DFT results

Bi4V2O11 (Cm) | r²SCAN | electronic permittivity 5.53 | ionic permittivity 29.2 | refractive index 2.35 | birefringence 0.068 | reflectance below the gap 0.163 | electronic polarisability 34.8 Å³ per formula unit; vs lab value: Bi2VO5.5 (alloy): refractive index 2.42 (visible range, exact wavelength not stated; sol-gel film annealed at 650 C, spectroscopic ellipsometry)
cubic Al2 Co1 O4 (Fd-3m, cubic) | HSE | electronic permittivity 3.30 | refractive index 1.82 | birefringence 0.000 | reflectance below the gap 0.084 | electronic polarisability 6.90 Å³ per formula unit; vs lab value: refractive index 1.74 (298 K, blue light)